First-principles data

[r2SCAN] rhombohedral Sc4SeS2 [R-3m], dilute Hf solute (remark: it replaces Sc): solution energy E_sol at solute saturation = 0.68 eV, ΔV = -3.3 Å³ per solute atom
[r2SCAN] hexagonal EuCdPb [P63mc], dilute Si solute (remark: it replaces Pb): solution energy E_sol at solute saturation = 0.38 eV, ΔV = -16.7 Å³ per solute atom
[r2SCAN] D88 Ti5Si3, dilute Y solute (remark: it replaces Ti): solution energy E_sol at solute saturation = 0.90 eV, ΔV = 11.5 Å³ per solute atom
[r2SCAN] Ba2IrO4 [I4/mmm], dilute Hf solute (remark: it replaces Ir): solution energy E_sol at solute saturation = -0.30 eV, ΔV = 8.9 Å³ per solute atom
[r2SCAN] orthorhombic NiGe [Pnma], dilute W solute (remark: it replaces Ni): solution energy E_sol at solute saturation = 1.50 eV, ΔV = 8.0 Å³ per solute atom
[r2SCAN] orthorhombic Y3Cu4Ge4 [Immm], dilute P solute (remark: it replaces Ge): solution energy E_sol at solute saturation = 0.56 eV, ΔV = -4.7 Å³ per solute atom
[r2SCAN] Nb5GaSn2 [I4/mcm], dilute Si solute (remark: it replaces Ga): solution energy E_sol at solute saturation = -0.02 eV, ΔV = -2.3 Å³ per solute atom
[r2SCAN] Cr2As [P-62m], dilute Cu solute (remark: it replaces Cr): solution energy E_sol at solute saturation = 0.21 eV, ΔV = 0.6 Å³ per solute atom